r2SCAN+rVV10 run on melt-quenched amorphous Pb-Bi-Te-O (cation ratio Pb:Bi:Te = 50:30:20) (remark: a learned potential made the glass) finished: high-frequency dielectric constant ε_∞ = 5.06, relative permittivity ε_r (static) = 23.8
r2SCAN+rVV10 run on amorphous Ti63La37 oxide (remark: a learned potential made the glass) finished: high-frequency dielectric constant ε_∞ = 4.77, relative permittivity ε_r (static) = 28.3
r2SCAN+rVV10 run on amorphous As22Ge15Te63 (remark: a learned potential made the glass) finished: high-frequency dielectric constant ε_∞ = 16.2, relative permittivity ε_r (static) = 25.9
r2SCAN+rVV10 run on amorphous aluminum calcium oxynitride (Ca/(Al+Ca) = 0.2, N/(N+O) = 0.41) (remark: a learned potential made the glass) finished: high-frequency dielectric constant ε_∞ = 3.49, relative permittivity ε_r (static) = 11.0
r2SCAN+rVV10 run on amorphous Si95Zr5 oxynitride with 23% N (remark: a learned potential made the glass) finished: high-frequency dielectric constant ε_∞ = 2.71, relative permittivity ε_r (static) = 5.58
r2SCAN+rVV10 run on melt-quenched amorphous ITZO (In:Zn:Sn = 49:26:25) (remark: a learned potential made the glass) finished: high-frequency dielectric constant ε_∞ = 4.39, relative permittivity ε_r (static) = 14.6
r2SCAN+rVV10 run on melt-quenched amorphous Al-doped ZrO2 (6 cation % Al) (remark: a learned potential made the glass) finished: high-frequency dielectric constant ε_∞ = 4.65, relative permittivity ε_r (static) = 23.8